Calculated properties

CsIn₃F₆ (Fm3̄m, #225); r²SCAN+rVV10; unit cell volume (Z = 4) 731.2 Å³
Ta₂Co₂AlAs (Fdd2, #43); HSE06; cell volume (48 atoms) 721.7 Å³
W₃Hf₂Ta₃C₈ (P2/m, #10); PBEsol; unit cell volume 174.5 Å³; number of formula units Z 1
Cu2ZnGeSe4 (C2); PBEsol+D3(BJ); cell volume 343.1 Å³; number of atoms in the cell 16
Ga₅N₂PAs₂ (Cm, #8); PET-OMat-S (machine-learned potential); unit cell volume (20 atoms) 353.6 Å³
HfTaNb₂N₄ (P2/m, #10); PBEsol; unit-cell volume 86.10 Å³; number of formula units Z 1; volume per atom 10.76 Å³
BaLuAgS₂Te (Cmcm, #63); PBEsol; unit-cell volume 641.6 Å³; number of atoms in the cell 24; volume per atom 26.74 Å³
SiO₂ (I4̄3m, #217); r2SCAN; cell volume V 675.4 Å³; number of formula units Z 12
Y2MnSe2S2 (Imma); PET-OMat-S (machine-learned potential); unit cell volume (Z = 4) 727.4 Å³; volume per atom 25.98 Å³
AgIn₂AsS₂ (I4̄m2, #119); LDA; unit cell volume 293.1 Å³; number of atoms in the cell 12
Co₂Ni₆Be₃ZnSi₄ (F4̄3m, #216); r2SCAN; cell volume 1292 Å³; number of atoms in the cell 128; volume per atom 10.09 Å³
ZrCo₃ (Pm3̄m, #221); PBEsol; unit-cell volume (Z = 1) 50.05 Å³; volume per atom 12.51 Å³